DFT results

B2 PdCu (No. 221); hybrid DFT (HSE06); unit cell volume (2 atoms): 27.03 Å³
Ti3MoMn4 (No. 69); SevenNet-0 (machine-learned potential); unit cell volume: 850.2 Å³; number of atoms in the cell: 64; volume per atom: 13.28 Å³
Ba2NiH4 (No. 139); PET-OMat-S (machine-learned potential); unit cell volume (14 atoms): 246.5 Å³; volume per atom: 17.61 Å³
Sc3AlO (No. 221); r²SCAN+rVV10; unit cell volume (Z = 1): 82.95 Å³; volume per atom: 16.59 Å³
PtBi2SnO6 (No. 146); hybrid DFT (HSE06); unit cell volume (hexagonal axes, 30 atoms): 428.8 Å³
La3Au2Sb3 (No. 187); r²SCAN+rVV10; unit cell volume (8 atoms): 232.0 Å³
Co2Si5 (No. 123); DFT-PBE; unit cell volume (14 atoms): 187.1 Å³
Rb2Pt4SeS5 (No. 8); PET-OMat-S (machine-learned potential); unit cell volume: 616.1 Å³; number of atoms in the cell: 24